Q: What does mBJ give for La2Sn2O5Se2 (I4/mmm)?
A: The median energy of the optical transitions is 6.233 eV.

Task: estimate the rev-vdW-DF2 result for CHgN2 (P2_1/c, #14) ((001) in-plane biaxial strain of -0.5%).
Answer: median energy of the optical transitions 5.892 eV, energy relative to the unstrained cell 0.262 meV/atom and mean in-plane stress, positive in tension -0.406 GPa

Q: What does RS-DDH give for LaInO3 (Pm-3m) (remark: doubtful: the result may have an error that comes from the set-up or the analysis)?
A: The median energy of the optical transitions is 9.667 eV.

Q: What does r2SCAN0 give for AlLaSe2 (Cm, #8) (P = 6 GPa)?
A: The median energy of the optical transitions is 5.115 eV.

Q: What does DFT-r2SCAN give for Ga4Al2N5P (Cm) (at 6 GPa)?
A: The median energy of the optical transitions is 7.290 eV.

Task: estimate the rev-vdW-DF2 result for Bi2Ge2S5 (P-3m1, #164) ((0001)-plane biaxial strain: +2.4%, cell clamped out of plane).
Answer: median energy of the optical transitions 2.667 eV, energy relative to the unstrained cell 9.451 meV/atom and mean in-plane stress, positive in tension 2.720 GPa

Q: What does DFT-PBEsol give for CuNaSe (Cmme, #67) ((001) in-plane biaxial strain of +1%)?
A: The median energy of the optical transitions is 4.548 eV, the energy relative to the unstrained cell is 0.338 meV/atom and the mean in-plane stress, positive in tension is 0.209 GPa.

Task: estimate the HSE06+BSE result for Sb2S3 (P21/m).
Answer: median energy of the optical transitions 3.097 eV